Computed values

compound; symmetry; method; result
TiPS3; R-3; PBE+D3(BJ); conventional cell volume (hexagonal axes, Z = 6) 542.8 Å³
ZrTiNb2N4; I-4m2; PET-MAD-S 1.6 (machine-learned potential); "conventional cell volume 173.7 Å³; number of atoms in the cell 16; volume per atom 10.86 Å³"
TiCl₄; P2/c, No. 13; PBE+D3(BJ); "conventional cell volume 246.0 Å³; number of atoms in the cell 10"
Ga₂PAs; Pmn2₁, No. 31; r2SCAN+rVV10; "conventional cell volume 170.2 Å³; number of formula units Z 2"
InGa2PAs2; P3m1; PET-OMat-S (machine-learned potential); conventional cell volume (6 atoms) 148.2 Å³
BiInO₄; Cmcm, No. 63; SevenNet-0 (machine-learned potential); "conventional cell volume 382.2 Å³; number of formula units Z 4"
V₅La₄Si₄O₂₂; P1̄, No. 2; r2SCAN+U; "conventional cell volume 416.9 Å³; number of atoms in the cell 35; volume per atom 11.91 Å³"
CaFeSi; Cmme; r2SCAN+rVV10; conventional cell volume (12 atoms) 228.0 Å³